[HSEsol] CN4Nb8 in P4/mmm: electronic DOS in a window of about ±0.4 eV centered on the Fermi energy = 0.439 states/eV per atom
[HISS] CoAgCu4 in Amm2, 1 + 1 superlattice: electronic DOS in a window of about ±0.4 eV centered on the Fermi energy = 0.222 states/eV per atom, spin polarisation near the Fermi level = -1.71 %, maximum atom-resolved spin moment = 1.927 μ_B
[PBEsol] Au2PbSn3Sr3 in P-1, ordered P1 structure with 0% unlike-atom pairs: electronic DOS in a window of about ±0.4 eV centered on the Fermi energy = 0.417 states/eV per atom, ΔE relative to the Cm ordered structure (33% unlike pairs) = -0.948 meV/atom
[HSE06] AuSeTl in C2/m, arsenic substituting for selenium, 1 of 12 replaced (remark: doubtful: the average over energy may be far from the value at the Fermi level itself, and can even change the other way): electronic DOS in a window of about ±0.4 eV centered on the Fermi energy = 0.104 states/eV per atom